| compound | space group | case | functional | remark | result | experiment |
|---|---|---|---|---|---|---|
| CoCeSi | #129 | - | DFT (r2SCAN) | - | RMS Fermi velocity vF,rms 2.71 10⁵ m/s; Drude plasma frequency for E ∥ a 3.29 eV; b-axis plasma frequency 3.29 eV; ħω_p,c 2.28 eV | - |
| In5La4 | #193 | - | DFT (r2SCAN) | - | unscreened plasma frequency 2.37 eV; root mean square (RMS) electron velocity on the Fermi surface 2.88 ×10⁵ m/s; ρ0λ product 28.3 ×10⁻¹⁶ Ω m²; minimum unscreened plasma frequency 2.06 eV; maximum plasma frequency 2.88 eV; ρλ product along the best axis 20.5 ×10⁻¹⁶ Ω m² | - |
| (100)-oriented Sn2Al2Sr3 surface | #71 | 8.9 Å thin film | PET-OMat-S (machine-learned potential) | - | surface formation energy 0.7 J/m² | - |
| NiFeP | #129 | - | DFT (r2SCAN) | - | mean imaginary dielectric constant ε₂ due to interband transitions at wavelengths of 800 to 2500 nm 30 | - |
| V2TiO6 | #12 | - | r2SCAN+U | - | max. atomic-sphere spin moment ms 0.72 μB | - |
| Al3Au2Sr3 | #63 | - | DFT (r2SCAN) | - | hyperbolic bandwidth 0.00 eV; mean imaginary dielectric constant ε₂ due to interband transitions at wavelengths of 800 to 2500 nm 32 | - |
| PbSr4O5 | #79 | - | DFT (r2SCAN) | - | atomic volume 17 Å^3/atom | - |
| ordered InSe0.5S0.5 | - | freestanding sheet, parallel-stacked bilayer with S in the hollow position | r2SCAN+rVV10 | doubtful | ionization potential 6.0 eV | - |
| cubic aluminum arsenide | - | under an applied pressure of 6 GPa | DFT-LDA | doubtful | directionally averaged linear coefficient of thermal expansion (CTE) at room temperature 1.244 ppm/°C | AlAs (F-43m) at ambient pressure: linear thermal expansion coefficient = 5.2 10⁻⁶/K (300 K) |
| AlCmO3 | #167 | at T = 300 K | DFT (r2SCAN) | - | force from third-order IFCs as % of that from second-order IFCs at classical thermal displacements 11; four-phonon scattering as a percentage of all scattering of heat-carrying phonons 18; percentage contribution of tunneling to thermal conductivity 8 | - |
| OsEr4Br4 | #15 | - | r2SCAN+rVV10 | - | atomic volume 27 Å^3/atom | - |
| Sr2IrCu3Ga4 | P-4m2 | - | DFT (r2SCAN) | - | average QTAIM charge of Sr 1.38 e; average QTAIM charge of Ir -1.18 e; average QTAIM charge of Cu -0.45 e; average QTAIM charge of Ga -0.06 e | - |
| erbium(III) chloride | #12 | negative charge carriers (e⁻) | r2SCAN + spin-orbit coupling | - | Seebeck coefficient α for a doping density of 1e+18/cm³ at room temperature -611 uV/K; Seebeck coefficient α for a doping density of 1e+19/cm³ at room temperature -415 uV/K; Seebeck coefficient α for a doping density of 1e+20/cm³ at room temperature -235 uV/K; Seebeck coefficient α for a doping density of 1e+21/cm³ at room temperature -88 uV/K | - |
| Li2CdGeS3Te | Cm | - | MACE-MPA-0 (machine-learned potential) | - | Hill-averaged shear modulus GH 14.28 GPa; aggregate Young's modulus Y (VRH) 37.18 GPa; νH 0.302; polycrystalline longitudinal elastic wave velocity vl 3.714 km/s; shear sound speed (polycrystalline) 1.979 km/s; ΘD (elastic) 228.0 K | - |
| chalcopyrite-type zinc tin antimonide | - | O dopant on a Sb site (O(Sb)), in the growth regime where the defect forms most readily | r2SCAN+rVV10 with HSE06 band edges | - | formation energy at the VBM for charge state 0 2.30 eV; formation energy at the VBM for charge state -1 2.32 eV | - |
| AlIn2Y2 | #12 | - | DFT (r2SCAN) | - | DOS at the Fermi level 0.62 per eV per atom | - |
| Zr5Sb3As | P63/mcm | - | DFT (r2SCAN) | - | vibrational Helmholtz energy A_vib at 50 K 27 meV per atom; vibrational Helmholtz energy A_vib at 100 K 23 meV per atom; vibrational Helmholtz energy A_vib at 200 K 3 meV per atom; vibrational Helmholtz energy A_vib at 298 K -29 meV per atom; vibrational Helmholtz energy A_vib at 600 K -170 meV per atom; vibrational Helmholtz energy A_vib at 1000 K -416 meV per atom | - |
| ZnCr2Se4O12 | #7 | - | r2SCAN+U | - | onset of opposite-spin states below the top of the valence band 0.73 eV; conduction band edge splitting ΔEc between spin channels 0.79 eV | - |
| VHfGe4 | #12 | - | DFT (r2SCAN) | - | DOS within ~0.2 eV of EF 0.462 states/eV per atom | - |
| Ba4P3 | #55 | - | r2SCAN+rVV10 | - | CBM effective mass 0.85 m_e | - |
| AuNiBa2N | #123 | - | DFT (r2SCAN) | - | shortest Ni–N bond length 1.78 Å; shortest Ba–N bond length 2.88 Å; shortest Ba–Au bond length 3.39 Å | - |
| VIr5 | Cmmm | - | DFT (r2SCAN) | - | n(V 3d) per atom summed over filled states 3.8; centre of gravity of the occupied V 3d states with respect to the Fermi energy -2.65 eV; n(Ir 5d) per atom summed over filled states 7.9; centre of gravity of the occupied Ir 5d states with respect to the Fermi energy -3.77 eV | - |
| NbCo2Al3 | P4/mmm | neutral Co vacancy, 24-atom cell | DFT (r2SCAN) | - | DOS within ~0.4 eV of EF 0.482 states/eV per atom | - |
| Re3Gd2B6 | #15 | Gd-155 Moessbauer spectrometry | DFT (r2SCAN) | - | Gd isomer shift relative to the SmPd3 source 0.51 mm/s; quadrupolar coupling constant at the Gd nucleus -7.14 mm/s; electric field gradient (EFG) Vzz at gadolinium nuclei -16.2 ×10²¹ V/m²; ηQ(Gd) 0.88 | - |